Calculated properties

## Ba3ScGa2O8 in C2/m
r2SCAN results
CB effective mass me* at 20° from the a* direction: 1.6 m0
electron m* (∥ b): 5.1 m0
electron effective mass at 20° from the c axis: 10 m0

## Ga(SO4)F in C2/c, No. 15
r2SCAN results
effective electron mass at 5° to the [10−1] direction: 0.38 m0
effective electron mass at 5° to the [101] direction: 0.55 m0
electron m* (∥ b): 0.66 m0

## ordered ZnSnSb0.5P1.5 in C2, No. 5
r²SCAN+rVV10 results
electron mass 20° off the a-axis: 0.087 m0
electron m* (∥ b): 0.10 m0
electron effective mass at 20° from the normal to the ab plane: 0.12 m0

## CaMgZn2H8 in P-3, No. 147
r2SCAN results
ab-plane effective electron mass: 1.2 m0
electron effective mass along [001]: 1.2 m0